First-principles data

Measurements on AlP (F-43m) find a linear thermal expansion coefficient of 4.5 10⁻⁶/K (300 K), a heat capacity of 10 cal/(mol K) (298 K) and a standard entropy of 47.3 J/(mol K) (zincblende, 298.15 K). zinc-blende AlP in F-43m was studied in PET-OMAD-S (machine-learned potential), where its mean linear thermal expansion coefficient at 300 K equals 2.857 10⁻⁶/K, its mean Grüneisen parameter at 300 K equals 0.423, its heat capacity at constant pressure at 300 K equals 41.48 J/(mol K) and its entropy at 298.15 K equals 43.00 J/(mol K).